Calculated properties

β-Ti₃Au, platinum substituting for titanium, 1-in-24 replacement | MACE-MPA-0 (machine-learned potential) | substitution energy -1.14 eV
Ti3AuC (space group Pm-3m), B substituting for C, 1 in 8 | DFT-PBEsol | substitution energy 1.53 eV